monoclinic AlGa3N4(010) [wurtzite (11-20)] on hexagonal aluminum nitride (11-20) by r2SCAN+rVV10 with HSE06 band edges -> ΔE_v (film relative to the substrate) 0.60 eV, ΔE_c (film relative to the substrate) -1.31 eV